First-principles data

[r2SCAN meta-GGA] Li4Ba(10-10) surface in #194, terminated by half a plane of Li over 2 Ba, 2 Ba, 4 Li and Li: work function = 2.7 eV
[r2SCAN meta-GGA] Tl3(CO3)F in #176: energy of formation = -1.4 eV per atom
[r2SCAN meta-GGA] Zr2Fe3Si in #194: energy of formation = -0.5 eV per atom
[r2SCAN meta-GGA] MgNi6P4 in #187: calculated band gap = 0.0 eV
[DFT-LDA] C10Br8 in #14: hole mass (harmonic mean over directions) = 1.659 m_e
[r2SCAN meta-GGA] TiCu2P in #141: shear modulus = 74 GPa, Young's modulus = 194 GPa
[r²SCAN+rVV10] Bi2In2Se5 in #164 (remark: has imaginary modes; may be too low, without LO-TO splitting): highest phonon frequency = 174 cm-1
[r²SCAN+rVV10] Si0.79Zr0.21O2 glass (remark: a learned potential made the glass): density = 2.739 g/cm³, Young's modulus = 69.087 GPa, mean coordination of the cations = 4.286, mean bond length = 1.730 Å, formation energy = -3.093 eV/atom